According to DFT (r2SCAN), Ag<sub>2</sub>SbAsSe<sub>4</sub> [Imma] has a conventional cell volume (32 atoms) of 723.5 Å³.
At the AM05 level, MgCu<sub>2</sub>TiS<sub>4</sub> [I-4] shows a unit-cell volume (16 atoms) of 308.2 Å³.
At the DFT-LDA level, YC<sub>6</sub> [Pm-3m] shows a cell volume (Z = 1) of 60.07 Å³.
At the DFT (r2SCAN) level, SrSiN<sub>2</sub> [I-42d] shows a unit cell volume of 210.1 Å³ and a number of formula units Z of 4.
According to DFT (r2SCAN), Nb<sub>5</sub>Ge<sub>2</sub>As [I4/mcm] has a unit cell volume (Z = 4) of 535.0 Å³.
According to MACE-MPA-0 (machine-learned potential), inverse Heusler Mn<sub>2</sub>CoAl [F-43m] has a cell volume (Z = 4) of 187.3 Å³.
According to HSE03, MgAl<sub>2</sub>Nb<sub>6</sub>C<sub>3</sub> [Cm] has a unit cell volume of 354.6 Å³ and a number of formula units Z of 2.
At the GFN1-xTB (tight binding) level, In<sub>4</sub>P<sub>3</sub>Sb [Pmm2] shows a unit-cell volume of 225.3 Å³ and a number of atoms in the cell of 8.
At the hybrid DFT (HSE06) level, KClF<sub>2</sub> [P4/mmm] shows a unit cell volume (4 atoms) of 81.76 Å³.
At the SevenNet-0 (machine-learned potential) level, wurtzite AlAs [P6<sub>3</sub>mc] shows a volume of the conventional unit cell (Z = 2) of 94.34 Å³.
At the PET-MAD-S 1.6 (machine-learned potential) level, NbV<sub>3</sub>C<sub>2</sub>N<sub>2</sub> [Pmm2] shows a volume of the conventional unit cell (Z = 1) of 75.63 Å³ and a volume per atom of 9.454 Å³.
According to r2SCAN-L, CeIr2 [Fd-3m] has a volume of the conventional unit cell of 444.7 Å³ and a number of atoms in the cell of 24.
At the DFT (r2SCAN) level, V<sub>6</sub>CN<sub>5</sub> [P-3m1] shows a cell volume V (Z = 1) of 104.0 Å³.
At the DFT (r2SCAN) level, SrCaZn<sub>3</sub> [Cmcm] shows a unit cell volume of 510.0 Å³, a number of atoms in the cell of 20 and a volume per atom of 25.50 Å³.
According to DFT (PBEsol), Mg<sub>2</sub>GeSiN<sub>4</sub> [I-4] has a unit-cell volume of 178.8 Å³ and a number of formula units Z of 2.
According to r2SCAN+rVV10, Cs<sub>2</sub>HgCd<sub>4</sub>SnSe<sub>8</sub> [C2/c] has a unit cell volume of 4101 Å³, a number of atoms in the cell of 128 and a volume per atom of 32.04 Å³.
According to SevenNet-l3i5 (machine-learned potential), VTaWC3 [P3m1] has a volume of the unit cell (Z = 1) of 61.53 Å³.
At the DFT (r2SCAN) level, ScTiCoRh [P4mm] shows a volume of the unit cell (4 atoms) of 60.36 Å³.
At the PET-OMat-S+D3(BJ) (machine-learned potential) level, ZrS<sub>2</sub> [P6<sub>3</sub>mc] shows a unit-cell volume of 132.3 Å³, a number of atoms in the cell of 6 and a volume per atom of 22.06 Å³.
According to DFT (r2SCAN), CaAg<sub>4</sub>In<sub>8</sub> [I4/mmm] has a unit cell volume (Z = 2) of 589.9 Å³ and a volume per atom of 22.69 Å³.
At the rVV10 level, Ti<sub>2</sub>Te<sub>3</sub> [R-3m] shows a cell volume (hexagonal axes, 15 atoms) of 402.6 Å³.
According to DFT (r2SCAN), VCrMnAl [F-43m] has a volume of the conventional unit cell (Z = 4) of 209.6 Å³.
According to DFT (r2SCAN), Cu<sub>2</sub>In<sub>5</sub>GaP<sub>4</sub>S<sub>4</sub> [I-42m] has a volume of the unit cell of 727.2 Å³ and a number of formula units Z of 2.
According to DFT (r2SCAN), MgRuCuZn [Pmmm] has a unit cell volume of 54.84 Å³, a number of formula units Z of 1 and a volume per atom of 13.71 Å³.
At the PBEsol+U level, NaAgI<sub>6</sub> [P-1] shows a unit cell volume (Z = 1) of 327.6 Å³ and a volume per atom of 40.95 Å³.
At the PET-OMat-S (machine-learned potential) level, SrRhNiBiSb [P4/nmm] shows a conventional cell volume of 226.0 Å³, a number of formula units Z of 2 and a volume per atom of 22.60 Å³.
At the hybrid DFT (HSE06) level, BaSrNi<sub>2</sub>Zn<sub>2</sub>Ge<sub>4</sub> [C222] shows a volume of the conventional unit cell of 389.7 Å³, a number of formula units Z of 2 and a volume per atom of 19.48 Å³.
According to r2SCAN+SOC, InAl2As2Bi [P3m1] has a unit-cell volume (6 atoms) of 164.8 Å³.
At the HSE06+D3 level, C<sub>2</sub>H<sub>3</sub>AgClN [P2<sub>1</sub>/m] shows a volume of the unit cell (16 atoms) of 229.6 Å³.
According to DFT (r2SCAN), ZnBe<sub>3</sub>P<sub>2</sub>N<sub>6</sub> [P1] has a unit cell volume (Z = 1) of 101.4 Å³ and a volume per atom of 8.450 Å³.
According to hybrid DFT (HSE06), Al<sub>5</sub>Hf<sub>3</sub>O<sub>9</sub>N<sub>3</sub> [I2<sub>1</sub>3] has a cell volume V of 1632 Å³ and a number of formula units Z of 8.
According to MACE-MPA-0 (machine-learned potential), AgCoZnGa [F-43m] has a cell volume of 226.6 Å³, a number of atoms in the cell of 16 and a volume per atom of 14.16 Å³.